Computed values

| formula | symmetry | case | method | Os IS (vs. 189Ir source) [mm/s] |
|---|---|---|---|---|
| Dy3Os intermetallic | Pnma | 189Os nuclear gamma resonance (NGR) spectrum | r2SCAN meta-GGA | -2.31 |
| Rb2OsI2Br4 | Fmmm | 189Os nuclear gamma resonance (NGR) spectrum | r2SCAN+rVV10 | 1.02 |
| francium osmium fluoride FrOsF6 | R-3m | 189Os nuclear gamma resonance (NGR) spectrum | r2SCAN meta-GGA | 0.20 |
| triple perovskite LiBa3Os2O9 | - | 189Os nuclear gamma resonance (NGR) spectrum | r2SCAN meta-GGA | -0.75 |